DFT results

crystal  space group  system  functional  result
Si  -  As_Si–C_Si center  r²SCAN  lowest energy found at a separation of 3.85 Å relative to the nearest-neighbor pair (charge state +1) -0.58 eV; lowest energy found at a separation of 4.52 Å relative to the nearest-neighbor pair (charge state +1) -0.58 eV; lowest energy found at a separation of 5.45 Å relative to the nearest-neighbor pair (charge state +1) -0.58 eV
beta-Ga₂O₃  C2/m, monoclinic  F_O–S_O center  r²SCAN  lowest energy found at a separation of 3.92 Å relative to the nearest-neighbor pair (charge state +1) 0.15 eV
2H-WSe₂  -  Cl_Se–Vac_Se center  r²SCAN  lowest energy found at a separation of 4.68 Å relative to the nearest-neighbor pair (charge state +1) 0.23 eV; lowest energy found at a separation of 4.93 Å relative to the nearest-neighbor pair (charge state +1) 0.13 eV
m-ZrO₂  -  Ge_Zr–Vac_O center  r²SCAN  lowest energy found at a separation of 3.61 Å relative to the nearest-neighbor pair (charge state +2) 0.85 eV; lowest energy found at a separation of 3.75 Å relative to the nearest-neighbor pair (charge state +2) 0.84 eV; lowest energy found at a separation of 3.96 Å relative to the nearest-neighbor pair (charge state +2) 0.70 eV; lowest energy found at a separation of 4.31 Å relative to the nearest-neighbor pair (charge state +2) 0.63 eV; lowest energy found at a separation of 4.57 Å relative to the nearest-neighbor pair (charge state +2) 0.78 eV; lowest energy found at a separation of 4.81 Å relative to the nearest-neighbor pair (charge state +2) 0.76 eV
cubic C  Fd3̄m, cubic  Al_C–As_C center  r²SCAN  lowest energy found at a separation of 2.52 Å relative to the nearest-neighbor pair (charge state 0) -1.46 eV; lowest energy found at a separation of 2.95 Å relative to the nearest-neighbor pair (charge state 0) -1.40 eV; lowest energy found at a separation of 3.56 Å relative to the nearest-neighbor pair (charge state 0) -1.05 eV
3C-SiC  -  Al_Si–B_Si center  r²SCAN  lowest energy found at a separation of 4.36 Å relative to the nearest-neighbor pair (charge state -2) -0.16 eV
rhombohedral LaAlO3  R-3c  vacancy of O next to a vacancy of O  r²SCAN  lowest energy found at a separation of 3.57 Å relative to the nearest-neighbor pair (charge state +4) 0.06 eV; lowest energy found at a separation of 4.03 Å relative to the nearest-neighbor pair (charge state +4) 0.07 eV; lowest energy found at a separation of 4.56 Å relative to the nearest-neighbor pair (charge state +4) 0.15 eV; lowest energy found at a separation of 4.74 Å relative to the nearest-neighbor pair (charge state +4) 0.15 eV; lowest energy found at a separation of 4.93 Å relative to the nearest-neighbor pair (charge state +4) 0.14 eV; lowest energy found at a separation of 5.36 Å relative to the nearest-neighbor pair (charge state +4) 0.17 eV
CuAu-I ordered InGaAs2  P-4m2  Te on As's site next to Zn on Ga's site, an ordered alloy  r²SCAN  lowest energy found at a separation of 4.84 Å relative to the nearest-neighbor pair (charge state 0) 0.19 eV; lowest energy found at a separation of 5.01 Å relative to the nearest-neighbor pair (charge state 0) 0.19 eV
bixbyite In₂O₃  Ia3̄, cubic  Vac_In–Vac_O center  r²SCAN  lowest energy found at a separation of 3.83 Å relative to the nearest-neighbor pair (charge state -1) 1.29 eV; lowest energy found at a separation of 4.03 Å relative to the nearest-neighbor pair (charge state -1) 1.50 eV; lowest energy found at a separation of 4.28 Å relative to the nearest-neighbor pair (charge state -1) 1.51 eV; lowest energy found at a separation of 4.3 Å relative to the nearest-neighbor pair (charge state -1) 1.58 eV; lowest energy found at a separation of 4.31 Å relative to the nearest-neighbor pair (charge state -1) 1.19 eV; lowest energy found at a separation of 4.34 Å relative to the nearest-neighbor pair (charge state -1) 1.37 eV
AlAs  -  Be_Al–Be_Al center  r²SCAN  lowest energy found at a separation of 5.68 Å relative to the nearest-neighbor pair (charge state -2) -0.13 eV
2H-MoS₂  -  N_S–O_S center  r²SCAN  lowest energy found at a separation of 4.44 Å relative to the nearest-neighbor pair (charge state -1) 0.10 eV; lowest energy found at a separation of 4.77 Å relative to the nearest-neighbor pair (charge state -1) 0.12 eV
GaSb  -  Te_Sb–Te_Sb center  r²SCAN  lowest energy found at a separation of 6.13 Å relative to the nearest-neighbor pair (charge state +2) -0.07 eV